Calculated properties

GaNi2Mg3 (Fd-3m) was studied in DFT (r2SCAN), where its zz component of the Mg electric-field-gradient tensor in its principal axis system equals -1.36 ×10²¹ V/m², its Mg quadrupolar asymmetry parameter η_Q equals 0.42, its Mg quadrupolar coupling constant C_Q (absolute value) equals 6.54 MHz, its highest nuclear quadrupole resonance frequency of magnesium equals 1.90 MHz, its zz component of the Ni electric-field-gradient tensor in its principal axis system equals -2.40 ×10²¹ V/m² and its Ni quadrupolar asymmetry parameter η_Q equals 0.00.